DFT results

We ran r2SCAN+U+rVV10 on HgMn3I8 [R-3m] and found that its unit cell volume (hexagonal axes, Z = 3) is 1249 Å³.

When MgNb2O5 [Cmcm] is calculated with GGA-PBEsol, the unit cell volume is 393.3 Å³, the number of atoms in the cell is 32 and the volume per atom is 12.29 Å³.

When HfTi2In [P4/mmm] is calculated with HSE, the unit cell volume (Z = 1) is 76.29 Å³.

We ran rev-vdW-DF2 on Tl2SnF2Cl4 [C2/m] and found that its unit cell volume (18 atoms) is 447.3 Å³.

When PbSe [I4_1/a] is calculated with r2SCAN+rVV10, the unit cell volume (Z = 16) is 935.7 Å³.

When MoSi2 [P4/mmm] is calculated with LDA, the unit cell volume is 46.40 Å³, the number of atoms in the cell is 3 and the volume per atom is 15.47 Å³.

When SiO2 [I4_1/amd] is calculated with LDA, the unit cell volume (Z = 4) is 101.1 Å³ and the volume per atom is 8.424 Å³.

When Ba3Sc2Cu2O5Te2 [I4/mmm] is calculated with r²SCAN, the unit cell volume (Z = 2) is 522.1 Å³.

When AgCuIn2Se4 [I-42m] is calculated with PET-OMat-S (machine-learned potential), the unit cell volume (16 atoms) is 433.0 Å³.

We ran GGA-PBEsol on Ga5P2Sb3 [Imm2] and found that its unit cell volume is 496.2 Å³, its number of formula units Z is 2 and its volume per atom is 24.81 Å³.

We ran r²SCAN on FeP [P6_3/mmc] and found that its unit cell volume is 46.91 Å³ and its number of formula units Z is 2.

We ran Stillinger-Weber (force field) on CdHgZn2Te4 [Cm] and found that its unit cell volume is 495.6 Å³ and its number of formula units Z is 2.

We ran r2SCAN+D3(BJ) on C10H5ClO3 [P-1] and found that its unit cell volume is 405.2 Å³ and its number of atoms in the cell is 38.

We ran GGA-PBEsol on AuCuSnBi [P3m1] and found that its unit cell volume is 86.92 Å³ and its number of formula units Z is 1.

We ran r2SCAN+rVV10 on Ba(BF4)F [Pmn2_1] and found that its unit cell volume (14 atoms) is 185.5 Å³.

We ran optB88-vdW on α-Ge and found that its unit cell volume (8 atoms) is 194.5 Å³.

We ran PET-OMat-S (machine-learned potential) on TaTiO4 [Cmmm] and found that its unit cell volume (Z = 2) is 137.5 Å³.

When Cu2SiSe3 [Cc] is calculated with HSEsol, the unit cell volume is 486.7 Å³ and the number of formula units Z is 4.

When In2Al2N3P [Pmm2] is calculated with PET-OMAD-S (machine-learned potential), the unit cell volume is 118.6 Å³ and the number of atoms in the cell is 8.

We ran r2SCAN+D3(BJ) on C7H3F2As [P2_1/m] and found that its unit cell volume (Z = 2) is 345.6 Å³ and its volume per atom is 13.29 Å³.

We ran r²SCAN on V2PdPt [Cmmm] and found that its unit cell volume is 113.7 Å³, its number of atoms in the cell is 8 and its volume per atom is 14.21 Å³.

When HfO2 [Pbcn] is calculated with r²SCAN, the unit cell volume (Z = 4) is 147.0 Å³.

When LaCuAl4Ge2 [R-3m] is calculated with HSE, the unit cell volume (hexagonal axes, 24 atoms) is 476.7 Å³.

We ran r2SCAN+U on Ba2NdCu3O6 [P4/mmm] and found that its unit cell volume is 181.0 Å³ and its number of formula units Z is 1.

We ran HSE on TaNi2Au [Fmmm] and found that its unit cell volume is 218.8 Å³ and its number of formula units Z is 4.

We ran r²SCAN on Sr6Pd2Zn [P-31m] and found that its unit cell volume is 365.9 Å³ and its number of atoms in the cell is 9.

We ran GGA-PBEsol on SrLi2Pt [Cmcm] and found that its unit cell volume (16 atoms) is 351.8 Å³.

When Au3Ag2Sn [R32] is calculated with r2SCAN+SOC, the unit cell volume (hexagonal axes, 18 atoms) is 326.5 Å³.

When HfTiO4 [P-4m2] is calculated with LDA, the unit cell volume is 59.88 Å³, the number of atoms in the cell is 6 and the volume per atom is 9.980 Å³.

We ran r2SCAN+rVV10 on 2H-AgGaO2 [P63/mmc] and found that its unit cell volume (Z = 2) is 94.72 Å³.

We ran r²SCAN on ZrRu2O6 [P4_2/mnm] and found that its unit cell volume (18 atoms) is 204.7 Å³ and its volume per atom is 11.37 Å³.

When Sn2C8(P2O7) [P-3] is calculated with r2SCAN+rVV10, the unit cell volume (Z = 1) is 290.9 Å³.